* La6MgGe2S14 [P3], at 300 K: DFT-r2SCAN frequency below which heat is carried in 100 nm grains (50%) 44 cm-1, frequency below which heat is carried in 100 nm grains (90%) 95 cm-1